First-principles data

Mg3ZnS4 [Pmn21] / r2SCANh / volume of the unit cell: 349.9 Å³ / number of formula units Z: 2
SbAsSe [C2/m] / r2SCAN+D3(BJ) / volume of the unit cell (12 atoms): 317.7 Å³ / volume per atom: 26.47 Å³
Ba3GaO5 [I4/mcm] / DFT-PBEsol / volume of the unit cell: 599.7 Å³ / number of atoms in the cell: 36
Zr3NiO [Cmcm] / DFT-r2SCAN / volume of the unit cell: 320.7 Å³ / number of atoms in the cell: 20
CuPS [Pnma] / DFT-r2SCAN / volume of the unit cell (Z = 4): 216.8 Å³ / volume per atom: 18.07 Å³
MoSi2N4 [P-6m2] / DFT-HSE06 / volume of the unit cell: 83.65 Å³ / number of formula units Z: 1 / volume per atom: 11.95 Å³
ordered Mg0.5Zn0.5S0.5Se0.5 [Cm] / DFT-PBEsol / volume of the unit cell (8 atoms): 183.7 Å³
In3Se4 [R-3m] / rVV10 / volume of the unit cell (hexagonal axes): 555.8 Å³ / number of atoms in the cell: 21
AgCdPS4 [I-4] / DFT-r2SCAN / volume of the unit cell: 309.0 Å³ / number of atoms in the cell: 14
KTlInTaSe4 [I222] / DFT-PBEsol / volume of the unit cell: 476.3 Å³ / number of formula units Z: 2
ordered GaSe0.75S0.25 [P3m1] / PBE+D3(BJ) / volume of the unit cell: 189.3 Å³ / number of atoms in the cell: 8
AsTe [Fm-3m] / r2SCAN+rVV10 / volume of the unit cell (8 atoms): 203.0 Å³ / volume per atom: 25.38 Å³
B3N2Sb [P3m1] / DFT-PBEsol / volume of the unit cell (6 atoms): 59.48 Å³
Ca2PtAuP2 [P-6m2] / HISS+SOC / volume of the unit cell (Z = 1): 121.9 Å³ / volume per atom: 20.31 Å³
SnIn2GeP4 [Fmm2] / DFT-r2SCAN / volume of the unit cell: 769.4 Å³ / number of formula units Z: 4 / volume per atom: 24.05 Å³
CdHgSeTe [R3m] / PET-MAD-S 1.6 (machine-learned potential) / volume of the unit cell (hexagonal axes): 388.2 Å³ / number of formula units Z: 3
MgCo4Ga3 [P4/mmm] / MACE-MPA-0 (machine-learned potential) / volume of the unit cell: 98.64 Å³ / number of atoms in the cell: 8
MgSnGeTe3 [P3m1] / r2SCAN+rVV10 / volume of the unit cell (Z = 1): 169.1 Å³
In2Ga2AlAs3Sb2 [Cm] / MACE-MPA-0+D3(BJ) (machine-learned potential) / volume of the unit cell: 1089 Å³ / number of formula units Z: 4
ZrRuZn4 [F-43m] / DFT-r2SCAN / volume of the unit cell: 345.6 Å³ / number of formula units Z: 4
Pb3Ge5 [Pmm2] / BEEF-vdW / volume of the unit cell: 253.8 Å³ / number of atoms in the cell: 8
AlCu [P4/mmm] / SevenNet-l3i5 (machine-learned potential) (remark: doubtful: it relaxed to a cell whose proportions differ from the given one's by over 8%) / volume of the unit cell (Z = 1): 26.88 Å³
NaYS2 [R-3m] / DFT (LDA) / volume of the unit cell (hexagonal axes): 254.5 Å³ / number of atoms in the cell: 12
TiVC2 [P4/mmm] / DFT-PBEsol / volume of the unit cell (4 atoms): 37.13 Å³
FeRuAg2O8 [I-4] / MACE-MPA-0 (machine-learned potential) / volume of the unit cell: 288.7 Å³ / number of atoms in the cell: 24
AuIrF6 [P-1] / r2SCAN+rVV10 / volume of the unit cell (Z = 1): 109.0 Å³
PtIn4Ga [P4/mmm] / r2SCAN-L / volume of the unit cell (Z = 1): 141.4 Å³
Pb5S2I6 [C2/m] / HSE06+D3 / volume of the unit cell: 883.2 Å³ / number of formula units Z: 2
Hf2InC MAX phase [P63/mmc] / DFT-HSE06 / volume of the unit cell (Z = 2): 141.1 Å³
rock-salt HfN [Fm-3m] / DFT (LDA) / volume of the unit cell (8 atoms): 89.11 Å³
SnGeCO6 [P312] / optB88-vdW / volume of the unit cell: 84.23 Å³ / number of atoms in the cell: 9 / volume per atom: 9.359 Å³
AlWMo [Imm2] / EAM (force field) / volume of the unit cell (Z = 2): 104.4 Å³